Crystal & Space group & System & Theory & Remark & all-valley density-of-states mass m_DOS at 300 K [m₀] & Band-edge effective density of states at T = 300 K [×10¹⁹ per cm³] & Calculated Seebeck coefficient S at 300 K and 1 × 10¹⁸ cm⁻³ [uV/K] & Modeled (S²σ)_max at 300 K [μW/(cm K²)] & High-frequency dielectric constant ε_∞ & Static dielectric constant ε_0 \\
\hline
cubic BAs & F4̄3m & conduction electrons & PBEsol on HSE06 bands with spin–orbit coupling & The power factor isn't converged with the carriers' mesh of wavevectors & 1.2 & 3.2 & -440 & 200 & 8.80 & 8.9 \\